DFT results

BLYP run on Nb₈Ni₂SnSi [P422] finished: unit-cell volume = 214.6 Å³, number of formula units Z = 1
r2SCAN+rVV10 run on RbMnPaSe₄ [P2₁/m] finished: cell volume V = 401.1 Å³, number of formula units Z = 2
GGA-PBEsol run on Hf₃RuCd₂ [P4/mmm] finished: unit cell volume (6 atoms) = 115.0 Å³
r2SCAN+rVV10 run on NaTlGaBr₃ [P2₁/m] finished: unit cell volume (Z = 2) = 364.7 Å³, volume per atom = 30.39 Å³
r²SCAN run on CuAlBr₄ [P4̄2c] finished: unit cell volume (Z = 2) = 351.7 Å³
rVV10 run on W₂Sn₂Te₅S₃ [P1] finished: volume of the unit cell = 335.0 Å³, number of atoms in the cell = 12
CHGNet 0.3.0 (machine-learned potential) run on LaSO [Cmce] finished: volume of the conventional unit cell (24 atoms) = 469.3 Å³
PET-OMat-S (machine-learned potential) run on Nb₁₁W [Cmmm] finished: unit cell volume (Z = 2) = 433.9 Å³
r2SCAN+U run on MgNi7B16O32 [C2] finished: unit-cell volume (112 atoms) = 861.3 Å³
AM05 run on Pb₂TeS [P4/mmm] finished: volume of the conventional unit cell (4 atoms) = 121.7 Å³
r²SCAN run on Ba₂TeCl₂ [Pnma] finished: volume of the conventional unit cell = 720.8 Å³, number of atoms in the cell = 20
MACE-MPA-0 (machine-learned potential) run on TaNb₃O₁₀ [Pm] finished: cell volume V = 247.1 Å³, number of formula units Z = 1
r²SCAN run on diamond cubic Si [Fd3̄m] finished: unit cell volume = 161.0 Å³, number of atoms in the cell = 8
r2SCAN+D3(BJ) run on NbSe3 [P21/m] finished: volume of the conventional unit cell = 169.7 Å³, number of formula units Z = 2, volume per atom = 21.22 Å³
r²SCAN run on La₆RhPt₅ [C2/m] finished: volume of the conventional unit cell = 641.3 Å³, number of atoms in the cell = 24, volume per atom = 26.72 Å³
GGA-PBE run on Cr3TiSi4 [R3] finished: unit cell volume (hexagonal axes, 24 atoms) = 307.5 Å³
rev-vdW-DF2 run on Ba4AsSe2I [P2/m] finished: unit cell volume = 314.6 Å³, number of formula units Z = 1
r²SCAN run on UMoC₂ [Pnma] finished: volume of the unit cell (Z = 4) = 202.9 Å³, volume per atom = 12.68 Å³
MACE-MPA-0 (machine-learned potential) run on CoCu [P6₃/mmc] finished: unit cell volume = 45.73 Å³, number of formula units Z = 2, volume per atom = 11.43 Å³
MACE-MPA-0+D3(BJ) (machine-learned potential) run on hexagonal Li₃P [P6₃/mmc] finished: conventional cell volume = 108.8 Å³, number of atoms in the cell = 8
GGA-PBEsol run on Mg2Zn3O5 [Imm2] finished: unit cell volume (20 atoms) = 237.1 Å³
r²SCAN run on A15 V3Pb [Pm-3n] finished: unit cell volume = 124.7 Å³, number of formula units Z = 2
r2SCAN+rVV10 run on KPo [P6₃/mmc] finished: unit-cell volume = 176.5 Å³, number of atoms in the cell = 4, volume per atom = 44.13 Å³
LDA run on HfZrSe₄ [Pmmn] finished: unit-cell volume = 271.3 Å³, number of atoms in the cell = 12, volume per atom = 22.61 Å³